DFT results

| Compound | Symmetry | Case | Method | Result |
|---|---|---|---|---|
| CrRh$_6$Sn | P4/mmm | - | rVV10 | density of electronic states g(E) within roughly 0.2 eV on either side of the Fermi level 0.856 states/eV per atom; spin polarization around the Fermi energy 18.01 %; largest local magnetic moment (spin contribution) 1.369 Bohr magnetons |
| BaPtCuGe$_2$ | I-4m2 | - | HSE06 | density of electronic states g(E) within roughly 0.2 eV on either side of the Fermi level 0.468 states/eV per atom |
| Sr4Zn | I4/mmm | +2.4% biaxial strain in the (100) plane | AM05 | density of electronic states g(E) within roughly 0.2 eV on either side of the Fermi level 1.074 states/eV per atom |
| Ba$_2$Au$_3$ | R-3m | (10-11) slab, 12.2 Å film | r2SCAN+SOC | density of electronic states g(E) within roughly 0.2 eV on either side of the Fermi level 0.604 states/eV per atom |